Calculated properties

SnSSe in P3m1 by PBE+D3(BJ) => unit cell volume 215.3 Å³, number of atoms in the cell 9
Y2S3 in R-3c, No. 167 by r²SCAN => unit cell volume (hexagonal axes, 30 atoms) 762.3 Å³, volume per atom 25.41 Å³
delta-TaN in Fm-3m, No. 225 by GGA-PBEsol => unit cell volume 83.65 Å³, number of atoms in the cell 8
Zn2AsBr in I-42d, No. 122 by SevenNet-0 (machine-learned potential) => unit cell volume (Z = 4) 426.4 Å³
Ga2InAlSb4 in P222, No. 16 by optB88-vdW => unit cell volume 211.9 Å³, number of formula units Z 1, volume per atom 26.49 Å³
Sr2As in I4/mmm, No. 139 by r²SCAN => unit cell volume (Z = 4) 394.4 Å³
Hg2Cd2MgSe5 in Imm2, No. 44 by GGA-PBEsol (remark: doubtful: it relaxed to a cell whose proportions differ from the given one's by over 8%) => unit cell volume (20 atoms) 562.1 Å³
half-Heusler BiCoZr by LDA => unit cell volume 226.7 Å³, number of formula units Z 4, volume per atom 18.89 Å³
CdMgO2 in P4/nmm, No. 129 by SevenNet-l3i5 (machine-learned potential) => unit cell volume 94.90 Å³, number of atoms in the cell 8
ScTiNi4Al2 in P4/mmm by r²SCAN => unit cell volume 104.2 Å³, number of formula units Z 1
B1 CaSe by LDA => unit cell volume 194.2 Å³, number of formula units Z 4, volume per atom 24.28 Å³
Co3FeSmB in P6/mmm, No. 191 by GGA-PBE => unit cell volume (Z = 2) 153.0 Å³, volume per atom 12.75 Å³
Mn3Ni4Ga in P4/mmm by r²SCAN => unit cell volume 98.72 Å³, number of atoms in the cell 8, volume per atom 12.34 Å³
BiPbF5 in P1, No. 1 by r²SCAN => unit cell volume (Z = 1) 103.9 Å³
Mg5La3Ca in R-3, No. 148 by r²SCAN => unit cell volume (hexagonal axes, 54 atoms) 1652 Å³
KLiTe in Pnma by r²SCAN => unit cell volume 349.7 Å³, number of formula units Z 4, volume per atom 29.14 Å³
V2WTaS8 in P3m1, No. 156 by LDA (remark: doubtful) => unit cell volume 202.0 Å³, number of atoms in the cell 12
Rb2Te2 in P-62m, No. 189 by r²SCAN => unit cell volume 579.5 Å³, number of formula units Z 3
Pt10SrBa in P6/mmm, No. 191 by GGA-PBE => unit cell volume 232.9 Å³, number of formula units Z 1
Sn3Ag2Au in P63/mmc, No. 194 by r²SCAN => unit cell volume 277.0 Å³, number of atoms in the cell 12
IrCdLa2O6 in P21/c, No. 14 by r²SCAN => unit cell volume 272.6 Å³, number of atoms in the cell 20, volume per atom 13.63 Å³
CdLi2Sb in Fm-3m, No. 225 by r²SCAN => unit cell volume 311.6 Å³, number of atoms in the cell 16
ZrPdBi in Pmma by rev-vdW-DF2 => unit cell volume 143.9 Å³, number of atoms in the cell 6
Al2Ga2P3As in Amm2, No. 38 by SCAN => unit cell volume 336.6 Å³, number of formula units Z 2
MnHgTe in P4/nmm, No. 129 by HSE => unit cell volume (Z = 2) 208.6 Å³
Br in I4/mmm by rVV10 => unit cell volume (2 atoms) 58.65 Å³
P3O2I7 in P1, No. 1 by optB86b-vdW => unit cell volume 444.8 Å³, number of formula units Z 1, volume per atom 37.07 Å³
Ni3TiSi3Ge in Pm, No. 6 by GGA-PBE => unit cell volume 108.3 Å³, number of formula units Z 1
Ir2Si in Fm-3m, No. 225 by r²SCAN => unit cell volume 176.5 Å³, number of formula units Z 4
La4BiSe3 in Pmmm by r2SCAN+rVV10 => unit cell volume (Z = 1) 241.8 Å³
ZnFe3Na4As4 in Pmm2, No. 25 by PET-OMat-S (machine-learned potential) => unit cell volume (12 atoms) 226.8 Å³
MoVN2 in P-3m1, No. 164 by GGA-PBEsol => unit cell volume 36.49 Å³, number of formula units Z 1